Computed values

r²SCAN predicts that Sr2Rh2Ga3 (C2/m) has a hyperbolic spectral bandwidth Δ(ħω) of 0.00 eV and an average imaginary part of the interband relative permittivity (800–2500 nm) of 35.
r²SCAN predicts that tetragonal Ni2IrSi (P4/mmm) has a Bader partial charge averaged over Ni sites of 0.09 e, a Bader partial charge averaged over Ir sites of -1.05 e and a Bader partial charge averaged over Si sites of 0.88 e.
r²SCAN predicts that AgCrTiS4 (P2) has a largest on-site spin moment (sphere-integrated) of 2.70 μ_B.
HSE gives tetragonal ordered Tl2Se2.5Te0.5 (I4/m) a calculated band gap of 0.00 eV.
r²SCAN gives triclinic Cs2Li2GeO4 (P-1) an elastic constant C45 of -2.4 GPa, an elastic constant C46 of -0.3 GPa and an elastic constant C56 of -5.2 GPa.
r²SCAN gives monoclinic VRuP (P2_1/m) a number of 3d electrons per vanadium atom in filled states of 3.9, an occupied V 3d band center relative to the Fermi level of -1.76 eV, a number of 4d electrons per ruthenium atom in filled states of 7.3, an occupied Ru 4d band center relative to the Fermi level of -3.14 eV, a number of 3p electrons per phosphorus atom in filled states of 3.6 and an occupied P 3p band center relative to the Fermi level of -5.22 eV.
r²SCAN predicts that tetragonal Ta4WGeB2 (I4/mcm) has a formation energy of -0.66 eV atom⁻¹.
r²SCAN predicts that orthorhombic HgCdOSe (Pca2_1) has an elastic constant C11 of 74.9 GPa, an elastic constant C12 of 44.9 GPa, an elastic constant C13 of 50.6 GPa, an elastic constant C22 of 80.9 GPa, an elastic constant C23 of 49.7 GPa and an elastic constant C33 of 110 GPa.
r2SCAN+rVV10 predicts that ScAl3(100) (Pm-3m) on SnF4(001) (I4/mmm) (remark: this method failed a lab check: work of separation) has a work of separation of 1.48 J m-2.
r²SCAN gives tetragonal Rb4Ca3H10 (I4/mmm) (remark: without LO-TO splitting) a top zone-centre optical mode of 1235 cm^-1.
PET-MAD-S 1.6 (machine-learned potential) predicts that tetragonal Nb2Co3Al3 (P4mm) (+2.25% uniaxial deformation along [110]) has a strain energy per atom of 5.688 meV/atom and a stress along the uniaxial loading direction (positive for tension) of 5.735 GPa.
GGA-PBEsol gives ScBrI2 (P21/m) a transverse wave speed c_T in a polycrystalline solid of 1.232 km s⁻¹ and an elastic Debye temperature θ_D of 121.0 K.
r²SCAN gives tetragonal RuCu2Al3 (P4/mmm) an atomic volume of 13.1 Å3/atom.
GGA-PBEsol predicts that ZrPt3Ge2Si2 (Pm) (on the lattice of ZrNi3Ge2Si2) has a DOS near E_F (about ±0.2 eV) of 0.372 states/eV per atom.
r²SCAN predicts that CaTi5O11 (Pnma) has an atomic volume of 11.9 Å3/atom.
r²SCAN gives tetragonal Zr2FeIr (P4/mmm) a net spin moment of 0.00 μ_B/atom.